DFT results

With r²SCAN+rVV10, we obtain for BaWC2 (P2_1/c) a cell volume V of 549.4 Å³ and a number of atoms in the cell of 32.